EuGe2I6 (space group C2/m) was studied in r2SCAN+rVV10, where its cell volume equals 692.3 Å³ and its number of formula units Z equals 2.

Within DFT (LDA), CaCN<sub>2</sub> (space group C2/m) is found to have a volume of the unit cell of 109.6 Å³, a number of formula units Z of 2 and a volume per atom of 13.70 Å³.

Within MACE-MPA-0+D3(BJ) (machine-learned potential), InSbS<sub>3</sub> (space group P3m1) is found to have a cell volume of 115.3 Å³ and a number of atoms in the cell of 5.

Within SevenNet-l3i5 (machine-learned potential), InAu2Sb (space group Cm) is found to have a cell volume (Z = 2) of 192.0 Å³.

NiAl<sub>2</sub>O<sub>4</sub> (space group Cm) was studied in r2SCAN+U, where its unit cell volume (Z = 16) equals 1044 Å³.

Within GFN1-xTB (tight binding), Mo<sub>4</sub>Se<sub>3</sub>S<sub>5</sub> (space group Cm) (remark: doubtful: it relaxed to a cell whose proportions differ from the given one's by over 8%) is found to have a unit cell volume of 449.5 Å³, a number of formula units Z of 2 and a volume per atom of 18.73 Å³.

Within DFT-r2SCAN, CdNb<sub>2</sub>O<sub>6</sub> (space group Pbcn) is found to have a unit cell volume of 448.6 Å³ and a number of atoms in the cell of 36.

Within r2SCAN+D4, Al<sub>4</sub>AsN<sub>3</sub> (space group Cm) is found to have a cell volume V of 206.0 Å³, a number of formula units Z of 2 and a volume per atom of 12.88 Å³.

Within DFT-r2SCAN, SrSnF6 (space group R-3) is found to have a cell volume V (hexagonal axes) of 502.1 Å³ and a number of formula units Z of 3.

LiBeP (space group P-6m2) was studied in DFT-r2SCAN, where its unit-cell volume (3 atoms) equals 44.44 Å³ and its volume per atom equals 14.81 Å³.

HfWN<sub>2</sub> (space group P-3m1) was studied in DFT-r2SCAN, where its unit cell volume equals 43.43 Å³ and its number of formula units Z equals 1.

Within DFT-r2SCAN, Ba<sub>2</sub>CaSe<sub>2</sub>F<sub>2</sub> (space group P-4m2) is found to have a conventional cell volume (7 atoms) of 188.6 Å³.